- HfCoSr2O6 in P4/mmm: r²SCAN+U CIE 1976 lightness 58, a* -5, color parameter b* 9, C*ab 11
- Ag2TeBr6 in R-3, R-3 order with 33% unlike pairs: r²SCAN+D3(BJ) crystal density 5.577 g/cm³, ⟨dNN⟩ 2.827 angstrom, a-axis lattice constant 7.213 angstrom, lattice parameter c 32.62 angstrom
- PtSnS3Te in P3m1, -0.8% uniaxial strain along [11-20]: vdW-DF3-opt1 D(E) averaged from about 0.2 eV below to about 0.2 eV above EF 0.270 states/eV per atom
- Ga2MoNb3C2 in P3m1: r²SCAN imaginary part of the dielectric constant due to interband transitions at 3 eV 21, imaginary part of the dielectric constant due to interband transitions at 5 eV 12
- TaTlK2Se4 in I-42m, -1.2% biaxial strain in the (001) plane: GGA-PBEsol softest optical mode frequency at q = 0 (negative if unstable) 40.30 cm⁻¹, mean high-frequency relative permittivity 5.808, isotropically averaged refractive index n(λ → ∞) 2.410, extraordinary minus ordinary refractive index 0.425
- NiInLa2B2N2 in P-4m2: HSE softest optical mode frequency at q = 0 (negative if unstable) 24.77 cm⁻¹
- Sn6Ti5Sc5 in Amm2: r²SCAN minimum titanium–tin bond distance d_min 2.81 angstrom, first-neighbor distance r(Ti–Ti) 2.84 angstrom, minimum scandium–tin bond distance d_min 2.85 angstrom
- Sr2GeSe4 in P2_1: r²SCAN+rVV10 hole effective mass along b 0.34 m_0, effective mass of holes at 3° to the bc-plane normal 2.8 m_0, mh* (3° from c) 5.2 m_0